Q: What does r2SCAN meta-GGA give for LaZnSn [P-6m2]?
A: The plasma frequency is 3.40 eV, the Fermi velocity vF (rms) is 4.53 ×10⁵ m/s, the λ × ρ0 is 20.1 ×10⁻¹⁶ Ω m², the ωp,min is 2.94 eV, the largest intraband plasma frequency is 3.60 eV and the ρλ along the most favorable axis is 19.1 ×10⁻¹⁶ Ω m².

Task: estimate the r2SCAN+U result for trigonal U2CaRa3O9 [P-3m1].
Answer: conduction-band effective mass parallel to the ab plane 3.9 m0 and electron effective mass along [001] 26 m0

Task: estimate the r2SCAN meta-GGA result for Ac5Ta2O12 [C2/m].
Answer: hull distance 38 meV/atom, cohesive energy of the solid 7.08 eV atom⁻¹, density 8.68 g/cm3 and SOC-corrected formation energy -3.514 eV atom⁻¹

Task: estimate the r2SCAN+rVV10 result for rhombohedral Bi2Se2S [R-3m].
Answer: S 3p-band center vs. VBM (occupied states) -2.74 eV

Q: What does r2SCAN meta-GGA give for monoclinic Th2NaK3O6 [C2/c]?
A: The calculated Eg (direct) is 4.37 eV and the calculated Eg^SOC is 4.15 eV.

Q: What does r2SCAN meta-GGA give for monoclinic Ir3Rh3V2 [Pm]?
A: The worst-axis resistivity scaling figure of merit ρ0 × λ is 12.9 ×10⁻¹⁶ Ω m².

Task: estimate the r2SCAN+rVV10 with HSE06 band edges result for Pnma Bi2S3(100) on I-42d CuGaSe2(110).
Answer: barrier height for holes going from Bi2S3 to CuGaSe2 -1.25 eV and barrier height for electrons going from CuGaSe2 to Bi2S3 -0.984 eV

Task: estimate the r2SCAN meta-GGA result for BaLu2CuO5 [Pnma].
Answer: splitting between the top valence band and the next same-spin band 0.00 eV

Task: estimate the r2SCAN meta-GGA result for orthorhombic NbTaZr2Ge2 [Immm].
Answer: phonon energy at which the cumulative resistivity at 77 K reaches 50% of its total 16 meV

Task: estimate the r2SCAN+rVV10 result for monoclinic C4H16I4N2O2Sn [P21/c].
Answer: conduction-band effective mass along b 0.20 m0, electron effective mass along [001] 0.20 m0 and electron effective mass perpendicular to the bc plane 26 m0

Q: What does r2SCAN meta-GGA give for monoclinic Sr3PoO6 [P21/c]?
A: The Po–O nearest-neighbor distance is 2.04 angstrom and the Sr–O nearest-neighbor distance is 2.42 angstrom.

Q: What does r2SCAN meta-GGA give for tetragonal Ga3NiCa [I4mm]?
A: The bulk modulus B is 79 GPa.